First-principles data

Ba3In2(AsO4)4 (P2_1/c) | r2SCAN | indium electric field gradient (Vzz): -3.30 ×10²¹ V/m² | η of the EFG at In: 0.84 | magnitude of CQ(In): 61.6 MHz | highest In NQR frequency: 9.65 MHz
CaGa2O(BO3)2 (R32) | r2SCAN (remark: signs depend on the cell's orientation) | second harmonic generation (SHG) coefficient d11: 1.85 pm/V
HgHI (C2) | r2SCAN+rVV10 | Hg 5d PDOS per atom integrated over occupied states: 10 | normalized first moment of the occupied Hg 5d projected density of states about the VBM: -5.76 eV | H 1s PDOS per atom integrated over occupied states: 1.0 | normalized first moment of the occupied H 1s projected density of states about the VBM: -4.62 eV | I 5p PDOS per atom integrated over occupied states: 5.5 | normalized first moment of the occupied I 5p projected density of states about the VBM: -1.49 eV
Y2PdAg (P4/mmm) | PBEsol | lowest ω_opt(Γ) (< 0 if imaginary): 83.39 1/cm | phonon-limited in-plane resistivity ρab at room temperature: 19.08 uOhm cm | ρph(300 K) along c: 20.29 uOhm cm | λe-ph: 0.511 | electron mean free path at room temperature: 5.131 nm
Sc3Ag3Sb4 (I-43d) | r2SCAN | E_hull: 221 meV per atom | cohesive energy per atom: 3.54 eV per atom | density ρ: 6.96 g/cc | formation energy per atom including spin-orbit coupling: -0.451 eV per atom
Na5PaS5 (C2/m) | r2SCAN | electron DOS effective mass: 18 m₀ | effective density of states at the conduction band edge at room temperature: 1.9e+21 cm^-3 | energy distance from the lowest conduction band to the next: 0.03 eV | hole effective mass mp*: 3.0 m₀ | density of states effective mass of holes: 7.1 m₀ | NV (300 K): 4.7e+20 cm^-3
Cs3B6H12Se4Br (P6_3mc) | r2SCAN with HSE06 band edges (remark: only lower bounds) | p-type pinning level above the valence band edge: 1.09 eV | n-type doping limit below the CBM: 2.99 eV
Na4CaSi2Te6 (C2) | r2SCAN+rVV10 shifted to the HSE06 gap | long-wavelength index of refraction: 2.45 | ion-clamped dielectric constant: 6.02 | n(589 nm): 2.66 | long-wavelength birefringence: 0.199 | birefringence at 589 nm: 0.253 | E_onset (direct absorption, α = 1/μm): 2.99 eV
Au3Cu7 (C2/m), under uniaxial strain of +1.2% in the [100] direction | MACE-MPA-0 (machine-learned potential) | V/N: 14 Å³/atom
Zr2Nb5In (P4/mmm) | isotropic Eliashberg theory in r2SCAN | isotropic Eliashberg Tc (r2SCAN): 11.7 K
hexagonal Ge2Sb2Te5 | r2SCAN+rVV10 | stiffness matrix element C11: 89.8 GPa | stiffness matrix element C12: 18.4 GPa | stiffness matrix element C13: 21.2 GPa | stiffness matrix element C33: 45.1 GPa | stiffness matrix element C44: 27.4 GPa | stiffness matrix element C14: -12.5 GPa
K2BeO2 (I4/mmm) | MACE-MPA-0 (machine-learned potential) | formation enthalpy: -1.9 eV per atom
Ca2Ni0.5Co0.5WO6 (P2_1/c), chemically disordered alloy | HSE06 | calculated bandgap: 3.6 eV
TlPbI3 (Cmcm) | r2SCAN+SOC | valence-band spin splitting: 0.00 meV | α (VB spin splitting): 0.00 eV Å | conduction-electron spin splitting: 0.00 meV | k-linear conduction-band spin-splitting coefficient: 0.00 eV Å
InAl3P2SbAs (Cm), +2% biaxial strain in the (100) plane, other dimensions held | optPBE-vdW | electron band mass: 0.12 m₀
Ca8Mg2Sn (Immm) | r2SCAN | magnesium electric field gradient (Vzz): -0.19 ×10²¹ V/m² | η of the EFG at Mg: 0.80 | magnitude of CQ(Mg): 0.912 MHz | highest Mg NQR frequency: 0.249 MHz | tin electric field gradient (Vzz): -11.9 ×10²¹ V/m² | η of the EFG at Sn: 0.86
Ca9Sb3N2 (P-3m1) | r2SCAN+rVV10 | average Bader charge of Ca: 1.31 e | average Bader charge of Sb: -2.25 e | average Bader charge of N: -2.03 e
HfZrN2 (R-3m), (10-17) surface | r2SCAN+rVV10 | WF: 2.9 eV
La2TiO5 (Pnma), Mn on Ti's site | r2SCAN with HSE06 band edges (remark: further charges may be stable) | (0/-1) charge transition level above the VBM: 2.55 eV | (0/-1) charge transition level below the CBM: 2.57 eV | (-1/-2) charge transition level above the VBM: 3.26 eV | (-1/-2) charge transition level below the CBM: 1.86 eV
SrLaAuSn (F-43m) | r2SCAN | intensity reflection coefficient at 450 nm: 60 % | intensity reflection coefficient at 550 nm: 60 % | intensity reflection coefficient at 633 nm: 53 % | intensity reflection coefficient at 650 nm: 51 %
TaAlB (Cmcm) | r2SCAN | formation enthalpy: -0.6 eV per atom
KTl2Np3O12 (R-3m) | r2SCAN+SOC | valence-band spin splitting: 0.00 meV | α (VB spin splitting): 0.00 eV Å | conduction-electron spin splitting: 0.00 meV | k-linear conduction-band spin-splitting coefficient: 0.00 eV Å
CsScSnI6 (P312) | r2SCAN+rVV10 | calculated Eg^dir (with SOC): 2.14 eV
melilite-type Sr2MgGe2O7, CB electrons | HSE06+SOC | maximum power factor per unit relaxation time (PF/τ) at room temperature: 2.7 ×10¹⁰ W/(m K² s) | maximum power factor per unit relaxation time (PF/τ) at 600 K: 7.4 ×10¹⁰ W/(m K² s) | maximum power factor per unit relaxation time (PF/τ) at 900 K: 14 ×10¹⁰ W/(m K² s)